Calculated properties

With DFT-r2SCAN, we obtain for La2ZnHfO6 (R-3) (on the lattice of La2ZnPtO6) a lowest optical phonon frequency at Γ (imaginary shown as negative) of 21.32 cm⁻¹, a mean electronic dielectric constant ε_∞ of 4.681, an isotropically averaged refractive index n(λ → ∞) of 2.163 and a birefringence (n_e − n_o) of -0.115. With DFT-HSE06, we obtain for ZrSi2 (Cmcm) (at 6 GPa) a lowest optical phonon frequency at Γ (imaginary shown as negative) of 171.2 cm⁻¹.